Computed values

According to G0W0 from r2SCAN, Hf3AlN in Cmcm (start: r²SCAN) has an excited-electron lifetime at 2 eV from one-shot GW of 6.7 fs, an electron inelastic mean free path λ at 2 eV in the G0W0 approximation of 2.4 nm, a G0W0 hole lifetime at 2 eV of 4.4 fs, a G0W0 hole inelastic mean free path at 2 eV of 1.1 nm and an electron inelastic mean free path λ at 5 eV in the G0W0 approximation of 0.6 nm.
At the G0W0 from r2SCAN level, Mo₃S₄ in R-3, rhombohedral shows an excited-electron lifetime at 2 eV from one-shot GW of 5.2 fs, an electron inelastic mean free path λ at 2 eV in the G0W0 approximation of 0.7 nm, an electron inelastic mean free path λ at 5 eV in the G0W0 approximation of 0.3 nm, a G0W0 hole lifetime at 2 eV of 4.3 fs and a G0W0 hole inelastic mean free path at 2 eV of 0.6 nm.
According to G0W0 from r2SCAN, Al₂GaC in P3m1, trigonal has an excited-electron lifetime at 2 eV from one-shot GW of 15.4 fs, an electron inelastic mean free path λ at 2 eV in the G0W0 approximation of 12.2 nm, an electron inelastic mean free path λ at 5 eV in the G0W0 approximation of 2.5 nm, a G0W0 hole lifetime at 2 eV of 2.7 fs and a G0W0 hole inelastic mean free path at 2 eV of 1.4 nm.
At the G0W0 from r2SCAN level, ZnOsSc₂ in Fm-3m, cubic shows an excited-electron lifetime at 2 eV from one-shot GW of 9.6 fs, an electron inelastic mean free path λ at 2 eV in the G0W0 approximation of 2.5 nm, an electron inelastic mean free path λ at 5 eV in the G0W0 approximation of 0.5 nm, a G0W0 hole lifetime at 2 eV of 7.4 fs and a G0W0 hole inelastic mean free path at 2 eV of 1.4 nm.
At the G0W0 from r2SCAN level, Bi₂SnSb₂ in R-3m, rhombohedral shows an excited-electron lifetime at 2 eV from one-shot GW of 8.9 fs, an electron inelastic mean free path λ at 2 eV in the G0W0 approximation of 12.7 nm, an electron inelastic mean free path λ at 5 eV in the G0W0 approximation of 2.6 nm, a G0W0 hole lifetime at 2 eV of 7.4 fs and a G0W0 hole inelastic mean free path at 2 eV of 8.2 nm.
According to G0W0 from r2SCAN, Lu5CN4 in I4/mmm (start: r²SCAN) has an excited-electron lifetime at 2 eV from one-shot GW of 9.0 fs, an electron inelastic mean free path λ at 2 eV in the G0W0 approximation of 7.9 nm, a G0W0 hole lifetime at 2 eV of 3.9 fs, a G0W0 hole inelastic mean free path at 2 eV of 1.0 nm and an electron inelastic mean free path λ at 5 eV in the G0W0 approximation of 3.1 nm.
At the G0W0 from r2SCAN level, cubic perovskite NbBaO₃ shows an excited-electron lifetime at 2 eV from one-shot GW of 1.4 fs, an electron inelastic mean free path λ at 2 eV in the G0W0 approximation of 0.6 nm and an electron inelastic mean free path λ at 5 eV in the G0W0 approximation of 1.1 nm.
At the G0W0 from r2SCAN level, TiV2C in P4/nmm (start: r²SCAN) shows an excited-electron lifetime at 2 eV from one-shot GW of 6.0 fs, an electron inelastic mean free path λ at 2 eV in the G0W0 approximation of 1.0 nm, a G0W0 hole lifetime at 2 eV of 4.1 fs, a G0W0 hole inelastic mean free path at 2 eV of 0.8 nm and an electron inelastic mean free path λ at 5 eV in the G0W0 approximation of 0.4 nm.